First-principles data

When TaNbCo (P4/mbm) (1 + 1 superlattice) is calculated with PBEsol+DMFT, the electronic heat capacity coefficient γ is 7.287 mJ/(mol K²). When SnV6Ge (#200) is calculated with PBEsol+DMFT, the electronic heat capacity coefficient γ is 48.992 mJ/(mol K²). We ran r2SCAN meta-GGA on BaHg6 (Pnma) and found that its energy above hull is 0.0 meV/atom, its cohesive energy is 1.02 eV/atom, its states at Fermi level is 0.45 per eV per atom, its unenhanced Sommerfeld coefficient is 7.49 mJ/(mol K²), its density is 11.46 g/cm³ and its formation energy with spin-orbit coupling is -0.357 eV/atom. When a-Zn0.47Si0.21Sn0.17W0.15O1.68 is calculated with r2SCAN+rVV10 (remark: a learned potential made the glass), the vibrational entropy at 300 K is 2.43 k_B per atom and the zero-point energy is 74.7 meV/atom. We ran PBEsol+DMFT on Ru3Co2Ga5 (R-3m) and found that its electronic heat capacity coefficient γ is 13.32 mJ/(mol K²). We ran r2SCAN meta-GGA on garnet-type Y2Sr3Ge3O12 and found that its isochoric heat capacity (50 K) is 60 J/(mol K), its isochoric heat capacity (100 K) is 170 J/(mol K), its isochoric heat capacity (200 K) is 314 J/(mol K), its isochoric heat capacity (298 K) is 386 J/(mol K), its isochoric heat capacity (600 K) is 464 J/(mol K) and its isochoric heat capacity (1000 K) is 486 J/(mol K). When InZnZr (#38) is calculated with r2SCAN meta-GGA, the cohesive energy is 3.54 eV/atom, the states at Fermi level is 0.43 per eV per atom, the unenhanced Sommerfeld coefficient is 3.03 mJ/(mol K²) and the density is 7.63 g/cm³. We ran PBEsol+DMFT on GaAlNi2 (#123) and found that its electronic heat capacity coefficient γ is 4.180 mJ/(mol K²). When YCeP2 (#166) is calculated with r2SCAN meta-GGA, the energy above hull is 1 meV/atom, the cohesive energy is 5.53 eV/atom, the states at Fermi level is 0.78 per eV per atom, the unenhanced Sommerfeld coefficient is 7.32 mJ/(mol K²) and the density is 4.96 g/cm³. When Ga2CaP2 (#194) is calculated with r2SCAN meta-GGA, the vibrational entropy (50 K) is 10.5 J/(mol K), the vibrational entropy (100 K) is 40.5 J/(mol K), the vibrational entropy (200 K) is 99.0 J/(mol K), the vibrational entropy (298 K) is 142.0 J/(mol K), the vibrational entropy (600 K) is 224.5 J/(mol K) and the vibrational entropy (1000 K) is 287.5 J/(mol K). When Zr5TiN6 (#123) is calculated with PBEsol+DMFT, the electronic heat capacity coefficient γ is 10.76 mJ/(mol K²). We ran PBEsol+DMFT on TiPSe (Immm) and found that its electronic heat capacity coefficient γ is 0.900 mJ/(mol K²). We ran PBEsol+DMFT on Al4OsFe (#26) and found that its electronic heat capacity coefficient γ is 13.422 mJ/(mol K²). We ran r2SCAN meta-GGA on IrFeLa2Si4 (#38) and found that its energy above hull is 30 meV/atom, its cohesive energy is 5.57 eV/atom, its states at Fermi level is 0.45 per eV per atom, its unenhanced Sommerfeld coefficient is 8.48 mJ/(mol K²), its density is 7.09 g/cm³ and its formation energy with spin-orbit coupling is -0.780 eV/atom. When Ir4NiCo (#36) is calculated with r2SCAN meta-GGA, the energy above hull is 57 meV/atom, the cohesive energy is 6.26 eV/atom, the states at Fermi level is 1.10 per eV per atom, the unenhanced Sommerfeld coefficient is 15.60 mJ/(mol K²), the density is 18.62 g/cm³ and the formation energy with spin-orbit coupling is 0.035 eV/atom. We ran r2SCAN meta-GGA on Ag7Mg2Ca3 (#166) and found that its energy above hull is 28 meV/atom, its cohesive energy is 2.71 eV/atom, its states at Fermi level is 0.50 per eV per atom, its unenhanced Sommerfeld coefficient is 14.2 mJ/(mol K²) and its density is 5.87 g/cm³. When WTbB4 (#55) is calculated with r2SCAN meta-GGA, the isochoric heat capacity (50 K) is 12.6 J/(mol K), the isochoric heat capacity (100 K) is 35.4 J/(mol K), the isochoric heat capacity (200 K) is 71.4 J/(mol K), the isochoric heat capacity (298 K) is 98.4 J/(mol K), the isochoric heat capacity (600 K) is 132.0 J/(mol K) and the isochoric heat capacity (1000 K) is 142.8 J/(mol K). We ran r2SCAN+rVV10 on TaTiS4 (#12) and found that its energy above hull is 1 meV/atom, its cohesive energy is 5.63 eV/atom, its states at Fermi level is 0.37 per eV per atom, its unenhanced Sommerfeld coefficient is 5.28 mJ/(mol K²), its density is 5.10 g/cm³ and its formation energy with spin-orbit coupling is -1.365 eV/atom. When MnNa5O4 (#31) is calculated with r2SCAN+U, the vibrational entropy (50 K) is 13 J/(mol K), the vibrational entropy (100 K) is 58 J/(mol K), the vibrational entropy (200 K) is 157 J/(mol K), the vibrational entropy (298 K) is 236 J/(mol K), the vibrational entropy (600 K) is 395 J/(mol K) and the vibrational entropy (1000 K) is 519 J/(mol K). When La4As3 (#220) is calculated with r2SCAN, harmonic, the ratio of the lowest phonon gap's upper edge to its lower (1 if there is no gap) by r2SCAN is 1.3, the zero-point energy by r2SCAN is 20.2 meV per atom and the vibrational entropy at 298 K by r2SCAN is 303.8 J/(mol K). When PdNi3Zr2HfAs4 (#6) is calculated with r2SCAN meta-GGA, the energy above hull is 49 meV/atom, the cohesive energy is 5.13 eV/atom, the states at Fermi level is 0.12 per eV per atom, the unenhanced Sommerfeld coefficient is 3.1 mJ/(mol K²), the density is 8.57 g/cm³ and the formation energy with spin-orbit coupling is -0.833 eV/atom. We ran r2SCAN meta-GGA on ZnRh6Co (#12) and found that its energy above hull is 26 meV/atom, its cohesive energy is 4.94 eV/atom, its states at Fermi level is 0.81 per eV per atom, its unenhanced Sommerfeld coefficient is 15.28 mJ/(mol K²) and its density is 11.49 g/cm³. When ZnHoCsTe3 (#63) is calculated with r2SCAN+rVV10, the isochoric heat capacity (50 K) is 85.2 J/(mol K), the isochoric heat capacity (100 K) is 125.4 J/(mol K), the isochoric heat capacity (200 K) is 142.8 J/(mol K), the isochoric heat capacity (298 K) is 146.4 J/(mol K), the isochoric heat capacity (600 K) is 148.8 J/(mol K) and the isochoric heat capacity (1000 K) is 149.4 J/(mol K). We ran r2SCAN meta-GGA on Au6Ag2Si (#189) and found that its energy above hull is 77 meV/atom, its cohesive energy is 3.41 eV/atom, its states at Fermi level is 0.23 per eV per atom, its unenhanced Sommerfeld coefficient is 4.86 mJ/(mol K²), its density is 15.13 g/cm³ and its formation energy with spin-orbit coupling is 0.025 eV/atom.